Computed values

La$_{2}$Ag$_{2}$Si$_{3}$ (Cmcm) by DFT-r2SCAN => conventional cell volume (Z = 4) 600.3 Å³
manganese(IV) oxide (MnO$_{2}$) (Fd$\bar{3}$m) by r²SCAN+U => unit-cell volume 525.6 Å³, number of atoms in the cell 48